DFT results

Ni2Ge [Pnma]; DFT-PBE; unit cell volume (12 atoms): 144.0 Å³
NaNH2 [C2/m]; r²SCAN+rVV10; unit cell volume: 144.5 Å³; number of atoms in the cell: 16; volume per atom: 9.030 Å³